Simulation summary

We ran r²SCAN on tetragonal Ag2MgSb (I4/mmm, tetragonal) and found that its mean Bader charge on magnesium atoms is 1.59 e, its mean Bader charge on silver atoms is -0.36 e and its mean Bader charge on antimony atoms is -0.86 e.
We ran LAK on tetragonal Al2Be8Mg7Si15P32 (P-4, tetragonal) and found that its formation energy per atom is -0.45 eV atom⁻¹.
When cubic Ni5CuSe8 (F-43m, cubic) is calculated with r²SCAN, the Cu 3d partial density of states at the Fermi level per eV per Cu atom is 0.27, the Ni 3d partial density of states at the Fermi level per eV per Ni atom is 0.49 and the Se 4p partial density of states at the Fermi level per eV per Se atom is 0.51.
When monoclinic AgSr2SbO6 (P21/c, monoclinic) is calculated with r²SCAN, the mean Bader charge on silver atoms is 1.16 e, the mean Bader charge on strontium atoms is 1.63 e, the mean Bader charge on antimony atoms is 3.01 e and the mean Bader charge on oxygen atoms is -1.24 e.
We ran r²SCAN+rVV10 on orthorhombic Bi9AlCa11 (Iba2, orthorhombic) and found that its zz component of the Al electric-field-gradient tensor in its principal axis system is 1.20 ×10²¹ V/m², its quadrupole asymmetry parameter for aluminum is 0.98, its Al NQCC (absolute value) is 4.27 MHz and its highest nuclear quadrupole resonance frequency of aluminum is 1.13 MHz.
We ran HSE06+D3 on trigonal Pb2Sb2Te4S (P-3m1, trigonal) and found that its calculated electronic band gap is 0.40 eV.
When orthorhombic C5H5AgClN3O3 (P21212, orthorhombic) is calculated with r²SCAN, the r2SCAN band gap without spin-orbit coupling is 2.71 eV.
We ran r²SCAN on monoclinic V4SrS7 (P21/c, monoclinic) and found that its volume per atom is 19.0 Å³/atom.
When a-Al2O3-SiO2 (37 mol% Al2O3, balance SiO2) is calculated with r²SCAN+rVV10 (remark: a learned potential made the glass), the material density is 2.673 g/cm³, the Young's modulus E is 95.444 GPa, the average cation CN is 4.203, the average bond distance is 1.722 Å and the E_form is -3.049 eV atom⁻¹.
We ran r²SCAN with HSE06 band edges on Fe on Zr's site in ZrO2 (Pca21) and found that its number of unpaired spins in charge state +1 is 3, its number of unpaired spins in charge state 0 is 4, its number of unpaired spins in charge state -1 is 5, its number of unpaired spins in charge state -2 is 4, its number of unpaired spins in charge state -3 is 3 and its number of unpaired spins in charge state -4 is 2.
We ran r²SCAN on HfCuGe (Pnma) and found that its C44 is 102 GPa, its C55 is 75.8 GPa and its C66 is 92.0 GPa.
We ran r²SCAN+rVV10 on rhombohedral TaSb7Se13 (R3m, rhombohedral) (spin polarization neglected) and found that its formation energy per atom is -0.27 eV atom⁻¹.
We ran r²SCAN on orthorhombic FeNbSi (Pnma, orthorhombic) and found that its volume scaling exponent of the magnetic moment is 1.72 and its bulk modulus is 181 GPa.
We ran r²SCAN on orthorhombic AlMgNO (Pmc21, orthorhombic) and found that its electron effective mass is 0.32 m0.
We ran r²SCAN on a tetragonal HfSiO4(101) slab (I41/amd, tetragonal) (Hf-terminated, with 2 O beneath, from the bulk band edges) and found that its valence band maximum below the vacuum level is 6.47 eV.
We ran r²SCAN on tetragonal V2ThSi2C (P4/mmm, tetragonal) and found that its DOS-weighted average of E − E_F over occupied Si 3p states is -3.38 eV, its C 2p electron count per atom (filled states) is 3.2 and its DOS-weighted average of E − E_F over occupied C 2p states is -3.79 eV.
We ran Boltzmann equation in PET-MAD, on a structure that the potential relaxed and DFT didn't on tetragonal Au2ZnGeS4 (P-4, tetragonal) (temperature: 300) and found that its average κ_L at 300 K (MLIP, BTE) is 2.50 W/(m·K), its κ_ph at 300 K along the most thermally conductive direction, from the BTE using a machine learning potential (MLP) is 4.05 W/(m·K), its lowest principal lattice thermal conductivity (LTC) at 300 K from a phonon BTE calculation with a machine learning potential (MLP) is 1.72 W/(m·K), its MLIP-based Boltzmann-transport lattice thermal conductivity anisotropy (highest/lowest direction) at 300 K is 2.36, its direction-averaged LTC in the isotopically pure limit at 300 K (MLP-based phonon BTE) is 2.55 W/(m·K) and its average fractional linewidth Γ/ω at T = 300 K from the phonon BTE with an ML potential is 1.99 %.
We ran r²SCAN on EuThGe2O7 (C2) and found that its ρ × λ (worst axis) is 502 ×10⁻¹⁶ Ω m² and its current spin polarisation P is -24 %.
We ran r²SCAN+rVV10 on rhombohedral SnCdLi2Br6 (R3, rhombohedral) and found that its convex hull distance ΔE_hull is 40 meV/atom, its E_coh is 2.91 eV atom⁻¹, its D_calc is 4.47 g/cm³ and its ΔH_f (incl. SOC) is -1.213 eV atom⁻¹.
We ran r²SCAN on monoclinic SnAgLa3 (C2/m, monoclinic) and found that its net magnetization is 0.15 μB per atom.
When the point defect Mg_{Al} in sillimanite (Al2SiO5) (at (0, 0, 0), Wyckoff 4a) is calculated with r²SCAN with HSE06 band edges (remark: further charges may be stable), the emission FWHM at 300 K for electron capture in charge state 0 is 0.84 eV.
We ran r²SCAN on tetragonal Pd9Mn2Y (P4/mmm, tetragonal) and found that its average Bader volume per Y atom is 12.9 Å^3, its average Bader volume per Mn atom is 11.0 Å^3 and its average Bader volume per Pd atom is 17.0 Å^3.
When PbTi2O6 (C2/m) is calculated with r²SCAN, the C44 is 56.6 GPa, the C55 is 76.6 GPa, the C66 is 50.9 GPa, the C15 is 21.6 GPa, the C25 is -26.2 GPa and the C35 is -1.1 GPa.
When LuRu2P2 (I4/mmm) is calculated with r²SCAN, the net magnetization is 0.00 μB per atom.